{"formula": "Ti4FeCoPd3Sn4", "sg": "P42mc, No. 105", "case": "double counting: fixed, bands: r2scan, kelvin: 600", "xc": "r2SCAN+DMFT at 600 K with a fixed double counting, paramagnetic", "DMFT gap in the paramagnetic phase [eV]": 0.0, "largest long-lived local moment along one axis in paramagnetic DMFT [μ_B]": 1.14, "largest equal-time local moment along one axis in DMFT [μ_B]": 1.95}
{"formula": "LuMnCoSi2", "sg": "P4/nmm", "case": "double counting: fixed, bands: pbesol, kelvin: 600", "xc": "PBEsol+DMFT at 600 K with a fixed double counting, paramagnetic", "DMFT gap in the paramagnetic phase [eV]": 0.0, "largest long-lived local moment along one axis in paramagnetic DMFT [μ_B]": 1.73, "largest equal-time local moment along one axis in DMFT [μ_B]": 2.49}
{"formula": "Ti2RuOs", "sg": "Fm-3m", "case": "double counting: fixed, bands: r2scan, kelvin: 600", "xc": "r2SCAN+DMFT at 600 K with a fixed double counting, paramagnetic", "DMFT gap in the paramagnetic phase [eV]": 0.0, "m*/m_band (DMFT)": 1.07, "Sommerfeld constant per formula unit calculated within DMFT [mJ/(mol K²)]": 1.7, "largest long-lived local moment along one axis in paramagnetic DMFT [μ_B]": 0.03, "largest equal-time local moment along one axis in DMFT [μ_B]": 1.53}
{"formula": "FeSiB", "sg": "C2/m, No. 12", "xc": "r2SCAN+DMFT at 600 K with a fixed double counting, paramagnetic", "DMFT gap in the paramagnetic phase [eV]": 0.0, "largest equal-time local moment along one axis in DMFT [μ_B]": 1.66, "largest long-lived local moment along one axis in paramagnetic DMFT [μ_B]": 0.45}
{"formula": "FeNi3Al2", "sg": "P-3m1", "case": "double counting: fixed, bands: pbesol, kelvin: 600", "xc": "PBEsol+DMFT at 600 K with a fixed double counting, paramagnetic", "DMFT gap in the paramagnetic phase [eV]": 0.0, "largest long-lived local moment along one axis in paramagnetic DMFT [μ_B]": 2.41, "largest equal-time local moment along one axis in DMFT [μ_B]": 2.64}
{"formula": "CrB-type vanadium monoboride", "experiment": "band gap = 0 eV (metallic, no gap)", "xc": "r2SCAN+DMFT at 600 K with a fixed double counting, paramagnetic", "DMFT gap in the paramagnetic phase [eV]": 0.0, "m*/m_band (DMFT)": 1.18, "Sommerfeld constant per formula unit calculated within DMFT [mJ/(mol K²)]": 1.7, "largest equal-time local moment along one axis in DMFT [μ_B]": 1.75, "largest long-lived local moment along one axis in paramagnetic DMFT [μ_B]": 0.05}
{"formula": "Co2NiPt", "sg": "P4/mmm", "case": "double counting: fixed, bands: r2scan, kelvin: 600", "xc": "r2SCAN+DMFT at 600 K with a fixed double counting, paramagnetic", "DMFT gap in the paramagnetic phase [eV]": 0.0}
{"formula": "ZnTi2Te4", "sg": "Fd-3m, No. 227", "case": "double counting: fixed, bands: pbesol, kelvin: 600", "xc": "PBEsol+DMFT at 600 K with a fixed double counting, paramagnetic", "DMFT gap in the paramagnetic phase [eV]": 0.0, "m*/m_band (DMFT)": 1.96, "Sommerfeld constant per formula unit calculated within DMFT [mJ/(mol K²)]": 46.1, "largest long-lived local moment along one axis in paramagnetic DMFT [μ_B]": 0.76, "largest equal-time local moment along one axis in DMFT [μ_B]": 1.66}
{"formula": "Mn2HgCd", "sg": "P4/mmm, No. 123", "case": "double counting: following, bands: r2scan, kelvin: 600", "xc": "r2SCAN+DMFT at 600 K, paramagnetic", "DMFT gap in the paramagnetic phase [eV]": 0.0, "largest long-lived local moment along one axis in paramagnetic DMFT [μ_B]": 3.80, "largest equal-time local moment along one axis in DMFT [μ_B]": 3.90}
{"formula": "Ni6GaSn", "sg": "P4/mmm", "case": "double counting: following, bands: r2scan, kelvin: 600", "xc": "r2SCAN+DMFT at 600 K, paramagnetic", "DMFT gap in the paramagnetic phase [eV]": 0.0}
{"formula": "Cr6PdGa4", "sg": "I4/mmm, No. 139", "case": "double counting: fixed, bands: pbesol, kelvin: 600", "xc": "PBEsol+DMFT at 600 K with a fixed double counting, paramagnetic", "DMFT gap in the paramagnetic phase [eV]": 0.0, "m*/m_band (DMFT)": 1.88, "Sommerfeld constant per formula unit calculated within DMFT [mJ/(mol K²)]": 57.6, "largest long-lived local moment along one axis in paramagnetic DMFT [μ_B]": 0.92, "largest equal-time local moment along one axis in DMFT [μ_B]": 2.33}
{"formula": "YFe2SiC", "sg": "Cmcm, No. 63", "case": "u: 7.9, j: 0.97, double counting: fixed, bands: r2scan, kelvin: 600", "experiment": "YFe2SiC (Cmcm): band gap = 0 eV (a metal, no gap)", "xc": "r2SCAN+DMFT at 600 K with U = 7.9 eV, J = 0.97 eV and a fixed double counting, paramagnetic", "DMFT gap in the paramagnetic phase [eV]": 0.0, "largest long-lived local moment along one axis in paramagnetic DMFT [μ_B]": 0.72, "largest equal-time local moment along one axis in DMFT [μ_B]": 1.89}
{"formula": "Mn7B3", "sg": "P63mc, No. 186", "case": "double counting: fixed, bands: r2scan, kelvin: 600", "xc": "r2SCAN+DMFT at 600 K with a fixed double counting, paramagnetic", "DMFT gap in the paramagnetic phase [eV]": 0.0, "largest long-lived local moment along one axis in paramagnetic DMFT [μ_B]": 1.27, "largest equal-time local moment along one axis in DMFT [μ_B]": 2.35}